crystal, symmetry, case, functional, result
IrAsS, Pmn21, -, r²SCAN, "B/G 1.63; longitudinal speed of sound 5.66 km/s; S-wave velocity VS 3.29 km/s; average sound velocity 3.65 km/s; ΘD 423 K; κL,min 1.0 W/m-K"
LaYMo2N6, Pbca, -, r²SCAN, theoretical minimum vertical gap between the valence and conduction bands 2.48 eV
C8H12CdN6S4, P2_1/c, -, r2SCAN+rVV10, mean Bader atomic volume of cadmium 16.2 Å3; mean Bader atomic volume of carbon 9.4 Å3; mean Bader atomic volume of nitrogen 16.8 Å3; mean Bader atomic volume of hydrogen 4.6 Å3; mean Bader atomic volume of sulfur 28.8 Å3
SnLa3Sb2, Immm, -, r2SCAN+rVV10, shortest La–Sb bond length 3.24 Å; shortest La–Sn bond length 3.26 Å
C2H4O2N2, P2_1/c, -, HSE, theoretical band gap 4.82 eV
Ba3ErRu2O9, P63/mmc, -, r²SCAN, M_tot (excl. 4f) 0.00 μB per formula unit
In2Ni9Eu, P4/mbm, -, r²SCAN, mean Bader atomic volume of europium 17.2 Å3; mean Bader atomic volume of nickel 12.6 Å3; mean Bader atomic volume of indium 16.3 Å3
MnF3, C2/c, "(100) surface, ending in half a plane of F over F and Mn", r2SCAN+U, bulk CBM minus lowest unoccupied surface-state energy 0.15 eV; scalar surface stress ½ Tr f (positive if tensile) 0.7 N/m
SrLa4As5, Immm, -, r2SCAN+rVV10, elastic modulus c11 103 GPa; elastic modulus c12 28.0 GPa; elastic modulus c13 62.1 GPa; elastic modulus c22 138 GPa; elastic modulus c23 28.3 GPa; elastic modulus c33 101 GPa
PdGeSb, P2_13, -, r2SCAN+rVV10, average volume per atom 20.5 Å³/atom
ZnPtNi, C2/m, -, r2SCAN + spin-orbit coupling, magnetic anisotropy constant K 2.23 MJ/m³; E_MAE 1.1 meV per magnetic atom; spin magnetization 0.18 T
TiCr2O5, Cmcm, -, HSE, theoretical band gap 3.00 eV
K2GdCl5, Pnma, -, r2SCAN+rVV10, unsigned quadrupole coupling constant (QCC) of Gd 235 MHz; highest NQR transition frequency for Gd 122 MHz
VPtS4, P1, -, r2SCAN+rVV10, elastic modulus c45 -1.9 GPa; elastic modulus c46 1.2 GPa; elastic modulus c56 0.5 GPa
LaSbTe, Pnma, -, r2SCAN+rVV10, elastic modulus c44 64.7 GPa; elastic modulus c55 29.6 GPa; elastic modulus c66 28.9 GPa
NaScNbP3O12, R3c, -, r²SCAN, m*_DOS (electrons) 12 mₑ; Nc at 300 K 9.8e+20 per cm³; energy separation to the next conduction band 0.00 eV; effective mass of a hole (m*h) 2.9 mₑ; mdh* 3.0 mₑ; effective density of states at the valence band edge at 300 K 1.3e+20 per cm³